At the HSE06+D3 level, BeCl2 (space group Cmce) shows a HSE06 maximum zone-center phonon frequency without the non-analytical term correction of 615 cm⁻¹, a HSE06 IR intensity ratio I_max/ΣI of 44 %, a HSE06 I_IR of the most intense line of 839 km/mol per formula unit and a summed intensity of all IR-active modes per unit volume with the HSE06 hybrid functional of 37.41 km/mol per Å³.
At the r²SCAN level, RuTlSbO6 (space group P312) shows an absolute local spin moment on Ru including SOC of 1.15 Bohr magnetons and a net spin magnetisation including spin-orbit coupling of 2.00 μB per formula unit.
At the HSE level, C36H34N2NiO6 (space group P-1) shows a theoretical minimum direct energy gap of 2.85 eV.
At the r²SCAN level, Mo5WV6 (space group Immm) shows an average partial charge on vanadium by Bader partitioning of 0.66 e, an average partial charge on tungsten by Bader partitioning of -0.92 e and an average partial charge on molybdenum by Bader partitioning of -0.61 e.